{"compound": "Cd₂OS (110) surface", "space_group": "I4̄2d, tetragonal", "system": "top layer Cd, then OS", "method": "r²SCAN", "shift of the outer Cd atoms toward the vacuum, relative to the slab midplane [Å]": -0.42}
{"compound": "ilmenite-type CuVO₃ (0001) surface", "space_group": "R3̄, rhombohedral", "system": "top layer Cu, then 3 O", "method": "r²SCAN", "shift of the outer Cu atoms toward the vacuum, relative to the slab midplane [Å]": -0.51}
{"compound": "Ca₂Pd₂Al (001) surface", "space_group": "C2/c, monoclinic", "system": "top layer a half layer of Al, then Ca", "method": "r²SCAN", "shift of the outer Al atoms toward the vacuum, relative to the slab midplane [Å]": -0.22}
{"compound": "Y₂IrSi₂ (001) surface", "space_group": "C2/m, monoclinic", "system": "top layer Y, then Si", "method": "r²SCAN", "shift of the outer Y atoms toward the vacuum, relative to the slab midplane [Å]": -0.03}
{"compound": "PdTe₂ (111) surface", "space_group": "Cmce, orthorhombic", "system": "top layer Te, then Te and 2 Pd", "method": "r2SCAN+rVV10", "shift of the outer Te atoms toward the vacuum, relative to the slab midplane [Å]": -0.07}
{"compound": "GdNiAl₂ (001) surface", "space_group": "Cmcm, orthorhombic", "system": "top layer Al, then GdNi", "method": "r²SCAN", "shift of the outer Al atoms toward the vacuum, relative to the slab midplane [Å]": -0.14}
{"compound": "AgZnScF₆ (0001) surface", "space_group": "P3̄1c, trigonal", "system": "top layer a half layer of Ag, then 3 F", "method": "r²SCAN", "shift of the outer Ag atoms toward the vacuum, relative to the slab midplane [Å]": -0.57}